DFT results

r²SCAN gives SrCu₂SiS₄ [I4̄2m] a no of 2.581 and a refractive index nc (E ∥ c) of 2.364.
r²SCAN predicts that Sc₈CN₃ [R3̄m] has a real part of the dielectric function at 633 nm of 1.6 and an imaginary part of the dielectric constant at a wavelength of 633 nm of 7.8.